DFT results

Compound	Symmetry	System	Method	Result
cubic Rb₂SnI₆	-	holes in the valence band	HSE06 with spin–orbit coupling	thermoelectric power at 900 K and a carrier density of 1e+18 cm⁻³ -129 uV/K; thermoelectric power at 900 K and a carrier density of 1e+19 cm⁻³ 358 uV/K; thermoelectric power at 900 K and a carrier density of 1e+20 cm⁻³ 308 uV/K; thermoelectric power at 900 K and a carrier density of 1e+21 cm⁻³ 137 uV/K
yttrium silver oxide Y₃AgO₆	#2	-	DFT (r2SCAN)	E_f -2.96 eV/atom
Ni8GeAs2	C2/m	-	DFT (r2SCAN)	elastic tensor component C44 66.9 GPa; elastic tensor component C55 25.0 GPa; elastic tensor component C66 61.8 GPa; elastic tensor component C15 -19.9 GPa; elastic tensor component C25 28.1 GPa; elastic tensor component C35 7.7 GPa
CoCrTeO₆	#163	-	r2SCAN+U	net magnetization 0.11 μ_B/atom